First-principles data

Within r²SCAN, umangite (Cu$_3$Se$_2$) is found to have a unit cell volume of 173.3 Å³ and a number of atoms in the cell of 10.